Computed values

compound; symmetry; system; method; remark; result
hexagonal La5InAl5; P-6m2; -; r2SCAN; metallic, and in good metals electrons carry most of the heat; "electronic thermal conductivity from the Wiedemann–Franz law at 300 K 5.2 W m⁻¹ K⁻¹; ratio of bulk to shear moduli (K/G) 1.78; longitudinal wave speed cL 4.27 km s⁻¹; transverse acoustic velocity 2.42 km s⁻¹; average acoustic velocity 2.69 km s⁻¹; Debye characteristic temperature 269 K; minimal lattice thermal conductivity (k_min) 0.57 W m⁻¹ K⁻¹"
rhombohedral La2CoGaO6; R-3; 300 K; r2SCAN+U; -; "frequency at 50% cumulative lattice thermal conductivity 87 cm⁻¹; frequency at 90% cumulative lattice thermal conductivity 332 cm⁻¹"
LiBa2Pd4Bi3; P-4m2; -; r2SCAN+rVV10; -; "Vzz at the Li nucleus 0.12 ×10²¹ V/m²; ηQ(Li) 0.00; absolute value of the nuclear quadrupole coupling constant of lithium 0.114 MHz; highest Li NQR frequency 0.057 MHz; Vzz at the Ba nucleus 2.97 ×10²¹ V/m²; ηQ(Ba) 0.90"
BaCdAsF; P4/nmm; -; HSE06; -; "calculated lowest direct bandgap 1.65 eV; bandgap calculated with spin–orbit coupling (SOC) 1.54 eV"
hexagonal SmPdIn; P-62m; -; r2SCAN; -; "reflection dip wavelength λ_dip 420 nm; reflectance R(λ_dip) 42 %"
AuCd-type NbPt; -; -; r2SCAN; -; cohesive energy Ec including the spin-orbit interaction 6.43 eV atom⁻¹
cubic Fe13Ge3; Pm-3m; -; r2SCAN; -; "saturation magnetic polarisation Js 2.02 T; electron spin polarisation at εF -48 %"
NiPt; P-6m2; -; r2SCAN; -; "resistivity × MFP, worst axis 8.12 ×10⁻¹⁶ Ω m²; current spin polarisation P 33 %"
monoclinic AgZnPO4 (silver zinc phosphate); P21/c; -; r2SCAN; -; "rms atomic displacement of silver per Cartesian direction at 0 K 0.049 Å; rms atomic displacement of zinc per Cartesian direction at 0 K 0.045 Å; rms atomic displacement of phosphorus per Cartesian direction at 0 K 0.043 Å; rms atomic displacement of oxygen per Cartesian direction at 0 K 0.064 Å"
monoclinic C4H10Hg2O6P2; P21/c; -; r2SCAN+rVV10; -; "phonon cut-off frequency ν_max 3072 cm⁻¹; highest zone-centre LO frequency 3072 cm⁻¹; phonon band center 990 cm⁻¹; Debye temperature θD from the average phonon frequency 1899 K; largest gap in the phonon spectrum 1281 cm⁻¹; zero-point energy 184.1 meV atom⁻¹"
chalcopyrite copper gallium selenide; I-42d; -; r2SCAN; -; "orientation-averaged shear modulus G 32.2 GPa; Young's modulus of a randomly oriented polycrystal 83.8 GPa; elastic constant C12 56.1 GPa; elastic constant C13 56.8 GPa; elastic constant C33 97.3 GPa; elastic constant C66 44.4 GPa"
orthorhombic SrZn2AlGe; Imm2; -; r2SCAN; -; "imaginary part of the interband dielectric function at 0.5 eV 21; imaginary part of the interband dielectric function at 0.75 eV 15; imaginary part of the interband dielectric function at 1 eV 9.4; imaginary part of the interband dielectric function at 1.25 eV 14; imaginary part of the interband dielectric function at 1.5 eV 14; imaginary part of the interband dielectric function at 2 eV 20"